First-principles data

Task: estimate the r2SCAN+rVV10 result for FrCoS2 (No. 71).
Answer: energy above the hull (EAH) 3 meV/atom, DOS at E_F 0.27 per eV per atom, bare Sommerfeld coefficient 2.52 mJ/(mol K²), crystal density 5.02 g/cc and E_form (SOC) -0.835 eV per atom

Task: estimate the DFT-r2SCAN result for NpMnCoP2 (No. 119).
Answer: energy above the hull (EAH) 134 meV/atom, cohesive energy (E_coh) 4.66 eV per atom, DOS at E_F 0.50 per eV per atom, bare Sommerfeld coefficient 5.95 mJ/(mol K²), crystal density 9.35 g/cc and E_form (SOC) -0.819 eV per atom